DFT results

- Rb4P3 (Cmcm, #63): r2SCAN+rVV10 volume of the conventional unit cell (28 atoms) 917.6 Å³
- Ba2TaVN6 (Amm2, #38): r2SCAN unit cell volume (20 atoms) 333.9 Å³
- CoNi2B3 (C2/m, #12): PBE unit cell volume 191.7 Å³, number of atoms in the cell 24
- TiPdAu3 (Cm, #8): r2SCAN unit cell volume 163.3 Å³, number of formula units Z 2
- SrI2 (Fm-3m, #225): PET-OMAD-S (machine-learned potential) cell volume (12 atoms) 493.4 Å³
- CdF2 (P4_2/mnm, #136): r2SCAN conventional cell volume (6 atoms) 91.56 Å³
- BaEuF4 (I4_1/amd, #141): r2SCAN volume of the unit cell (Z = 4) 431.8 Å³
- RbK7H2Cl2Br4 (Cm, #8): PBEsol cell volume 1008 Å³, number of formula units Z 2
- cubic CsCdCl3 (Pm-3m): PW91 cell volume (Z = 1) 150.6 Å³, volume per atom 30.12 Å³
- H2Mg2SiO5 (Imm2, #44): PBEsol volume of the unit cell 462.7 Å³, number of atoms in the cell 40
- Ag11V12O36 (Cm, #8): r2SCAN unit-cell volume 1486 Å³, number of atoms in the cell 118
- Pb2TiO2F4 (Aea2, #41): r2SCAN cell volume V 482.8 Å³, number of formula units Z 4
- Bi13O20 (I23, #197): HSE06 unit cell volume 1109 Å³, number of atoms in the cell 66, volume per atom 16.80 Å³
- BaBr2 (Pca2_1, #29): r2SCAN conventional cell volume (12 atoms) 473.4 Å³, volume per atom 39.45 Å³
- HfTi3O8 (Cm, #8): r2SCAN+rVV10 unit cell volume (24 atoms) 299.5 Å³
- L21 Cu2MnAl: r2SCAN volume of the unit cell (Z = 4) 206.1 Å³, volume per atom 12.88 Å³
- Ba3ZrSn2O9 (P-3m1, #164): r2SCAN cell volume V (15 atoms) 215.1 Å³
- Cd2Zn3O5 (Cm, #8): HSE06 unit cell volume 269.5 Å³, number of formula units Z 2
- BaCaZr2O6 (Imm2, #44): MACE-MPA-0 (machine-learned potential) unit cell volume 289.9 Å³, number of formula units Z 2, volume per atom 14.49 Å³
- W3ReO12 (Pmm2): SevenNet-l3i5 (machine-learned potential) unit cell volume 227.5 Å³, number of atoms in the cell 16, volume per atom 14.22 Å³
- Rb2KFeF5 (P-42_1m, #113): PBEsol volume of the unit cell (36 atoms) 646.9 Å³, volume per atom 17.97 Å³
- SrGeOSe2 (P2_12_12_1, #19): HSE06+D3 cell volume (Z = 4) 464.8 Å³, volume per atom 23.24 Å³
- B5P2As2Sb (R3m, #160): PET-OMAD-S (machine-learned potential) unit cell volume (hexagonal axes, 30 atoms) 407.5 Å³
- LiAgBiAsO6 (R3): HSE06 unit cell volume (hexagonal axes, 30 atoms) 399.4 Å³
- GeSb2S2Te2 (I-4m2, #119): PET-MAD-S 1.6 (machine-learned potential) volume of the unit cell (Z = 2) 395.9 Å³
- Na3PuO4 (Cmmm, #65): r2SCAN cell volume 213.0 Å³, number of atoms in the cell 16
- beta-Zr: PBEsol+SOC volume of the conventional unit cell 43.62 Å³, number of atoms in the cell 2
- Ta2N3 (R-3c, #167): r2SCAN unit cell volume (hexagonal axes) 345.0 Å³, number of formula units Z 6
- BaCaTi2O6 (P4/mmm, #123): MACE-MPA-0 (machine-learned potential) cell volume 124.3 Å³, number of atoms in the cell 10
- AlN (F-43m): r2SCAN+D3 volume of the unit cell (8 atoms) 82.64 Å³, volume per atom 10.33 Å³
- LiNbO3 (R3m, #160): PBEsol cell volume V (hexagonal axes, 15 atoms) 184.6 Å³
- KCaTa2O6 (Fm-3m): r2SCAN cell volume (40 atoms) 510.5 Å³